- Sr₂AgCuSe₂F₂ (space group P4̄m2): r2SCAN density 5.86 g/cm3
- L12 Cu₃Al, at a temperature of 600 K: r2SCAN heat-carrier mean free path (median) 7.6 nm, median group speed of heat-conducting phonon modes 2.9 km/s, median τ of heat-carrying phonons 2.5 ps
- Ba₂V₃O₉ (space group P2₁): r2SCAN+U compression modulus 54 GPa
- Rh₃GeB (space group P4/mbm): r2SCAN average volume per atom 13.0 Å³/atom
- alpha-alumina (space group R3̄c), V_Al-C_Al pair: r2SCAN (remark: C_Al–v_Al(-3) may not be converged; C_Al–v_Al(-4) may not be converged) (3-/4-) transition level above the valence band 5.59 eV
- RbNa2NpI6 (space group R3): r2SCAN+rVV10 electron DOS mass mde 19 mₑ, conduction band effective density of states Nc at room temperature 2.1e+21 per cm³, energy offset of the next same-spin conduction band 0.06 eV, ΔE from CBM to opposite-spin CBM 0.81 eV, hole mass 13 mₑ, mh* (DOS) 5.6 mₑ
- La₈SnBi₅ (110) (space group I4̄), top layer Bi, then La: r2SCAN+rVV10 work function Φ 3.60 eV
- α-quartz germanium dioxide (space group P3₁21), migration of the N_O–V_O pair, -1 charge state: r2SCAN (remark: At the highest saddle the closed shell isn't the lowest electronic state) Em (3D) 3.35 eV, highest saddle-point energy for solute jumps 2.89 eV